DFT results

Ca₁₁Mn₂N₁₀ (Cm)
functional: r2SCAN
closest Mn–N contact distance: 1.66 Å
closest Ca–N contact distance: 2.30 Å

Li₂Sn₅Cl₁₂ (C2/m)
functional: r²SCAN+rVV10
formation energy relative to the convex hull: 52 meV/atom
cohesive energy per atom: 3.27 eV/atom
mass density: 3.40 g/cm³
DFT+SOC formation energy: -1.349 eV/atom

Ga₄NP₂Sb (Pmm2)
functional: PET-OMat-S (machine-learned potential)
cell volume per atom: 20.2 Å³/atom

Zr₂Ni₂GaSb (I4̄2d)
functional: PET-OMat-S (machine-learned potential)
formation energy from the elements: -0.70 eV/atom

P2S5 (Fdd2)
functional: r²SCAN+rVV10
cell volume per atom: 25.5 Å³/atom

CsKO (R3m)
functional: PBEsol+D3(BJ)
calculated band gap E_g: 0.87 eV

Nb₂O₅ (P1), missing oxygen atom, Wyckoff position 1a (0.86, 0.31, 0.41)
functional: r²SCAN with HSE06 band edges
remark: further charges may be stable
0–0 transition energy for hole capture starting from charge state +1: 2.24 eV
Franck–Condon shift for hole capture at charge +1: 0.89 eV
average phonon energy for hole capture in charge state +1: 80 meV
lower bound to the Huang-Rhys S factor for hole capture at a centre in charge state +1: 11.1
emission maximum assuming radiative hole capture by a center of charge +1: 1.34 eV

Ni2PtGe (P4/mmm)
functional: r2SCAN
optical absorption per unit volume of a small spherical particle in water between 400 and 700 nm: 13 μm²/μm³
optical absorption per unit volume of a small spherical particle in water between 700 and 1350 nm: 2.0 μm²/μm³

YAu2 (I4/mmm)
functional: r2SCAN
single-crystal elastic constant C11: 137 GPa
single-crystal elastic constant C12: 87.7 GPa
single-crystal elastic constant C13: 80.9 GPa
single-crystal elastic constant C33: 210 GPa
single-crystal elastic constant C44: 31.2 GPa
single-crystal elastic constant C66: 71.7 GPa

K2Hg2PtCl8 (C2/m)
functional: r²SCAN+rVV10
chlorine 3p occupation number per atom: 5.5
occupied Cl 3p band center relative to the valence band maximum: -2.84 eV

Rb₂CaMgF₆ (Fm3̄m)
functional: r²SCAN+D3(BJ)
cell volume per atom: 15.1 Å³/atom

C₁₂H₉I₂N₃Pb (Cc)
functional: r²SCAN+rVV10 shifted to the HSE06 gap
calculated blueshift of the absorption onset from the bandgap: 0.15 eV
photon energy hν at the 10 per micron onset of direct absorption: 2.70 eV
coefficient of direct absorption for 589 nm light: 0.00 per μm
ideal PCE at 0.5 μm absorber thickness (direct transitions only): 11.1 %